First-principles data

Formula	Space group	System	Functional	Remark	Result
CuIn<sub>3</sub>P<sub>2</sub>Te<sub>2</sub>	P-4m2, No. 115	electron self-trapping	r2SCAN+rVV10	no self-trapped carrier was found	E<sub>ST</sub> 0.00 eV
sulvanite Cu<sub>3</sub>NbS<sub>4</sub>	P-43m, No. 215	electron self-trapping	DFT (r2SCAN)	no self-trapped carrier was found	E<sub>ST</sub> 0.00 eV
Ti<sub>2</sub>Ni<sub>2</sub>GaSb	I-42d, No. 122	hole trapped by its own lattice distortion	DFT (r2SCAN)	no self-trapped carrier was found	E<sub>ST</sub> 0.00 eV
chalcopyrite BeSiAs<sub>2</sub>	-	electron self-trapping	DFT (r2SCAN)	no self-trapped carrier was found	E<sub>ST</sub> 0.00 eV
KAgHfTe2Se	P21/m	self-trapped hole	r2SCAN+rVV10	no self-trapped carrier was found	E<sub>ST</sub> 0.00 eV
SrMgSbF	P4/nmm, No. 129	electron self-trapping	DFT (r2SCAN)	no self-trapped carrier was found	E<sub>ST</sub> 0.00 eV
Ba2Nb2O7	Cmc21	self-trapped electron	DFT (r2SCAN)	-	E<sub>ST</sub> 0.32 eV; level position below the CBM 1.00 eV; strain energy of the distorted lattice 0.68 eV
γ-Ge<sub>3</sub>N<sub>4</sub>	-	hole trapped by its own lattice distortion	DFT (r2SCAN)	no self-trapped carrier was found	E<sub>ST</sub> 0.00 eV